Simulation summary

Calculations on monoclinic K$_2$(HCO$_3$)F·H$_2$O (#11) with DFT-r2SCAN yield an electron density-of-states effective mass of 0.61 m_e, an effective conduction band density of states (300 K) of 1.2e+19 cm^-3, an energy difference between the first and second conduction bands of 1.05 eV, an effective hole mass of 15 m_e, a m*$_{DOS}$,h of 24 m_e and a 300 K effective density of valence-band states N$_V$ of 2.9e+21 cm^-3.